Calculated properties

[rigid-ion Morse (force field)] tetragonal Mg2ZnGe2O7 (P-42_1m): unit cell volume = 354.1 Å³, number of atoms in the cell = 24
[r2SCAN] Ba5SrAu4 (C2/m): unit cell volume = 864.4 Å³, number of atoms in the cell = 20
[r2SCAN+SOC] tetragonal LiCu2AsS4 (I-42m): unit cell volume = 300.9 Å³, number of formula units Z = 2
[r2SCAN] tetragonal HfTi2InN (P4/mmm): unit cell volume (5 atoms) = 78.60 Å³
[PET-OMat-S (machine-learned potential)] orthorhombic Mo2Ag3Co3 (Amm2): unit cell volume = 237.0 Å³, number of atoms in the cell = 16
[MS-B86bl] tetragonal NbCu (P4/nmm): unit cell volume (Z = 2) = 60.31 Å³, volume per atom = 15.08 Å³
[PBE] Ca2TiNbO6 (P4/mmm): unit cell volume = 124.1 Å³, number of formula units Z = 1
[PBEsol] ThPa3C4 (Cmmm): unit cell volume = 264.0 Å³, number of atoms in the cell = 16
[PBE] rhombohedral ScGa3O6 (R3): unit cell volume (hexagonal axes) = 315.8 Å³, number of atoms in the cell = 30, volume per atom = 10.53 Å³
[r2SCAN+SOC] orthorhombic Ti2NbSn (Cmcm): unit cell volume = 287.5 Å³, number of atoms in the cell = 16
[r2SCAN] cubic IrRu3 (Pm-3m): unit cell volume = 54.79 Å³, number of formula units Z = 1
[SCC-DFTB (tight binding)] monoclinic carbon (C2/m): unit cell volume (12 atoms) = 72.89 Å³
[PBEsol] HfNb3C2N2 (Pmmm): unit cell volume (8 atoms) = 88.17 Å³
[r2SCAN] tetragonal CdHgTe2 (P-4m2): unit cell volume (4 atoms) = 141.5 Å³
[PBEsol] orthorhombic Ta6MoW4Rh (Imm2): unit cell volume (24 atoms) = 391.7 Å³
[LDA] sodalite-type magnesium monoxide: unit cell volume (Z = 6) = 168.9 Å³